Within DFT-r2SCAN, SnAlHf2 (space group P21/m) is found to have a nearest-neighbour Al–Sn distance of 2.69 Å and a nearest-neighbour Hf–Al distance of 2.77 Å. SnInAgTe4 (space group I-4) (at 600 K) was studied in r²SCAN+rVV10, where its third- to second-order force ratio F3/F2 in percent at classical thermal displacements equals 30, its percentage contribution of four-phonon processes to the scattering of heat-carrying phonons equals 26 and its wave-like tunneling share of κL in percent equals 8. Within DFT-r2SCAN, Ga5RhTi6 (space group Immm) is found to have an elastic constant C11 of 180 GPa, an elastic constant C12 of 115 GPa, an elastic constant C13 of 102 GPa, an elastic constant C22 of 192 GPa, an elastic constant C23 of 96.7 GPa and an elastic constant C33 of 188 GPa. Co3Zr2Mg (space group P4/mmm) was studied in DFT-r2SCAN, where its density of states at the Fermi energy equals 0.38 per eV per atom. Within DD-RSH-CAM, interstitial Ni in HfO2 (space group Pca21) is found to have a ZPL energy for hole capture by the +1 charge state of 4.78 eV, an E_rel (h⁺ capture at q = +1) of 1.87 eV, a luminescence peak if a centre of charge +1 captures a hole radiatively of 2.91 eV and an emission bandwidth at 300 K for hole capture by a center of charge +1 of 0.84 eV. Within DFT-r2SCAN, Mn17Sc2C2 (space group C2/m) is found to have a ⟨q_Bader⟩(Sc) of 1.65 e, a ⟨q_Bader⟩(Mn) of 0.00 e and a ⟨q_Bader⟩(C) of -1.66 e. Within HSE06+SOC, holes in Bi2O2Te (space group I4/mmm) is found to have a Seebeck coefficient at 300 K and a carrier concentration of 1e+18 cm⁻³ of 12 μV K⁻¹, a Seebeck coefficient at 300 K and a carrier concentration of 1e+19 cm⁻³ of 135 μV K⁻¹, a Seebeck coefficient at 300 K and a carrier concentration of 1e+20 cm⁻³ of 162 μV K⁻¹ and a Seebeck coefficient at 300 K and a carrier concentration of 1e+21 cm⁻³ of 28 μV K⁻¹. Tc2KO2F9 (space group P2/c) was studied in r²SCAN+rVV10, where its technetium site moment equals 0.44 Bohr magnetons and its oxygen site moment equals -0.09 Bohr magnetons. Co3Ti2Sc (space group P4/mmm) was studied in DFT-r2SCAN, where its ΔEf equals -0.39 eV per atom. Interstitial scandium in Sc2ZnS4 thiospinel was studied in r²SCAN with HSE06 band edges (remark: further charges may be stable), where its ZPL energy for hole capture by the +2 charge state equals 1.13 eV, its E_rel (h⁺ capture at q = +2) equals 0.30 eV, its luminescence peak if a centre of charge +2 captures a hole radiatively equals 0.83 eV and its emission bandwidth at 300 K for hole capture by a center of charge +2 equals 0.29 eV. Within DFT-r2SCAN, RuYKH6 (space group F-43m) is found to have an energy above the hull (EAH) of 0.0 meV/atom, a cohesive energy (E_coh) of 3.30 eV per atom and a volumetric mass density of 4.04 g/cm³. Within r²SCAN+rVV10, SnBe2SiP4 (space group I-4) is found to have a volumetric mass density of 3.31 g/cm³, an energy above the convex hull of competing phases of 15 meV/atom and a cohesive energy (E_coh) of 4.14 eV per atom.